Compound	Space group	Method	Remark	Result
LaTe$_{3}$	P2$_{1}$/m, No. 11	rev-vdW-DF2	-	net magnetic moment 0.00 μB/formula unit
La$_{2}$BiS$_{5}$	P$\bar{1}$, No. 2	r²SCAN+rVV10	-	net moment per formula unit 0.00 μB
NaAgAs$_{2}$Se$_{4}$	Pc, No. 7	DFT (r2SCAN)	-	magnetic moment 0.00 μB per formula unit
Ba$_{2}$LuBiO$_{6}$	R$\bar{3}$, No. 148	DFT (r2SCAN)	-	magnetic moment per formula unit 0.00 μB
Li$_{3}$InPu$_{3}$S$_{8}$	R$\bar{3}$m, No. 166	DFT (r2SCAN)	-	net moment m per formula unit 14.00 Bohr magnetons
PbSe	Cmcm, No. 63	rev-vdW-DF2	-	net moment m per formula unit 0.00 Bohr magnetons
Sr$_{2}$CrO$_{2}$Cl$_{2}$	I4/mmm, No. 139	optB86b-vdW	not the ground state	net magnetisation 4.00 μB per formula unit
Ca$_{6}$ZnMnZr$_{8}$O$_{24}$	R3, No. 146	DFT (r2SCAN)	-	net magnetisation 0.00 μB per formula unit
BaEr$_{3}$Co$_{7}$Si$_{7}$	P4/nmm, No. 129	DFT (r2SCAN)	4f moments left out	total magnetic moment 0.00 μB per formula unit
RbLaThTiO$_{6}$	P4/nmm, No. 129	DFT (r2SCAN)	-	magnetic moment per formula unit 0.00 μB
MgInGaS4	I-4	r²SCAN+rVV10	-	net moment per formula unit 0.00 μB
RbIrF$_{6}$	R$\bar{3}$m, No. 166	LAK	other calculations of this phase find no net moment	total magnetic moment 2.0 μB per formula unit
BaSr$_{3}$Bi$_{2}$Fe$_{2}$O$_{12}$	P1, No. 1	r²SCAN+U	-	net moment 0.00 μB/formula unit
Ba$_{3}$SrTa$_{2}$O$_{9}$	P$\bar{3}$m1, No. 164	DFT (r2SCAN)	-	net moment 0.00 μB/formula unit
Ba5CAs2	P21	DFT (r2SCAN)	the magnetic order is undecided	total magnetic moment 0.67 μB per formula unit
CaMgNi4	F-43m	DFT (r2SCAN)	-	total spin moment per formula unit 1.38 μB
BaCa3Au	Pm-3m	DFT (r2SCAN)	-	net moment m per formula unit 0.3 Bohr magnetons
MgCl$_{2}$	Pnnm, No. 58	r²SCAN+rVV10	-	magnetic moment per formula unit 0.00 μB
Cr4Sn2CN	P-3m1	DFT (PBEsol)	another spin order may be lower	total magnetic moment 3.30 μB per formula unit
NpSb$_{2}$	Cmce, No. 64	SOGGA	other calculations of this phase find no net moment	total spin moment 3.71 μB per formula unit
Heusler HfCo$_{2}$Sn	Fm$\bar{3}$m, No. 225	WC	-	total magnetic moment per formula unit 1.99 μB
TiMoS$_{3}$Te	P3m1, No. 156	PBE+D3(BJ)	-	magnetic moment per formula unit 0.28 μB
ZrSnO$_{4}$	Pmmm, No. 47	DFT (r2SCAN)	-	total spin moment 0.00 μB/formula unit
MgNi$_{12}$Al$_{3}$	P4/mmm, No. 123	DFT (r2SCAN)	-	net moment 4.04 μB/formula unit